Calculated properties

HSE06 run on tetragonal SnIn₂ZnP₄ in I4̄2m finished: HSE06 maximum zone-center phonon frequency without the non-analytical term correction = 358 1/cm, integrated molar absorption coefficient of the strongest IR line at the HSE06 level = 1374 km/mol per formula unit, volume-normalised total infrared band strength at the HSE06 level = 14.74 km/mol per Å³, relative contribution of the most intense peak to the total infrared intensity at the HSE06 level = 48 %, wavenumber of the most intense infrared band calculated with HSE06 = 306 1/cm